r²SCAN gives the (11-22) face of Ti2Fe3Al in P63/mmc a surface energy per unit area of 2.40 J/m^2.
HSE predicts that AgNiF6 in R-3 has a theoretical VBM–CBM gap of 0.84 eV.
r²SCAN gives Sr3LaNb3O12 in R3 a Sr c-axis RMS displacement at 298 K of 0.098 Å, a square root of the mean-square displacement (MSD) of Sr along an axis normal to c at 298 K of 0.089 Å, a La c-axis RMS displacement at 298 K of 0.085 Å, a square root of the mean-square displacement (MSD) of La along an axis normal to c at 298 K of 0.077 Å, a Nb c-axis RMS displacement at 298 K of 0.062 Å and a square root of the mean-square displacement (MSD) of Nb along an axis normal to c at 298 K of 0.063 Å.
r²SCAN gives ordered AgCd0.5Zn1.5GaS4 in P1 an elastic modulus c24 of 0.4 GPa, an elastic modulus c25 of -0.2 GPa, an elastic modulus c26 of 0.4 GPa, an elastic modulus c34 of -0.2 GPa, an elastic modulus c35 of -0.1 GPa and an elastic modulus c36 of 0.2 GPa.
r2SCAN+U gives K2Fe(SO4)2·2H2O in P-1 a bulk modulus of 39 GPa.
HSE06 with spin–orbit coupling predicts that electrons in corundum-type In2O3 in R-3c has a (PF/τ)_max (300 K) of 1.9 ×10¹⁰ W/(m K² s), a (PF/τ)_max (600 K) of 5.2 ×10¹⁰ W/(m K² s) and a (PF/τ)_max (900 K) of 9.4 ×10¹⁰ W/(m K² s).
r²SCAN predicts that Sn-119 Mossbauer data on abhurite (Sn21O6(OH)14Cl16) has an average Mössbauer isomer shift (IS) referenced to CaSnO3 or SnO2 of 3.36 mm/s.
r2SCAN+rVV10 with HSE06 band edges gives Li on Be's site in Hg4BeSe5 in I-4 (in the growth that favours it most) a defect formation energy E^f for a mid-gap Fermi level of 0.53 eV.
r2SCAN+rVV10 predicts that ZnN6O14 in Fdd2 has an electron effective mass m_n* (density of states) of 27 mₑ, an effective density of states in the conduction band at 300 K of 3.5e+21 per cm³, an energy separation between the two lowest conduction bands of 0.00 eV, a m*_DOS,h of 30 mₑ, an effective valence band density of states (300 K) of 4.1e+21 per cm³ and an energy separation between the two highest valence bands of 0.00 eV.
LDA predicts that Y2SbO2 in I4/mmm has a density of states N(E) averaged over approximately E_F ± 0.2 eV of 0.128 states/eV per atom, a modulus of rigidity (Hill average) of 42.39 GPa, a modulus of elasticity (Hill average) of 109.5 GPa, an elastic constant C11 of 167.7 GPa, an elastic constant C12 of 74.83 GPa and an elastic constant C13 of 43.96 GPa.
r²SCAN gives WPd2Ag in P4/mmm a lowest optical phonon frequency at Γ (imaginary shown as negative) of 87.98 cm-1.
r²SCAN gives Sc3Pd4Sn4 in Immm a plasma frequency ω_p of 2.87 eV, an rms Fermi velocity ⟨v_F²⟩^(1/2) of 3.03 ×10⁵ m/s, a ρ·λ of 20.3 ×10⁻¹⁶ Ω m², a minimum unscreened plasma frequency of 2.33 eV, a Drude plasma energy (maximum over directions) of 3.25 eV and a product of bulk resistivity and mean free path (ρ_0λ) along the optimal axis of 17.1 ×10⁻¹⁶ Ω m².
r2SCAN+rVV10 predicts that Rb2AgBr3 in Pnma has an elastic modulus c11 of 23.8 GPa, an elastic modulus c12 of 16.2 GPa, an elastic modulus c13 of 12.9 GPa, an elastic modulus c22 of 28.5 GPa, an elastic modulus c23 of 11.9 GPa and an elastic modulus c33 of 28.8 GPa.
r2SCAN+U gives KAgPuCl5 in C2/c a magnetization M of 0.62 μB per atom.
r2SCAN+rVV10 gives FrAs4O6Cl in P6/mmm a mean onsite force constant of the francium atoms of 35 N/m, a mean onsite force constant of the arsenic atoms of 376 N/m, a mean onsite force constant of the oxygen atoms of 240 N/m and a mean onsite force constant of the chlorine atoms of 15 N/m.
r2SCAN+U+rVV10 shifted to the HSE06 gap predicts that MnTcBr6 in P-31m has a n(E ⊥ c) at 589 nm of 2.44 and a n (E ∥ c, λ = 589 nm) of 2.70.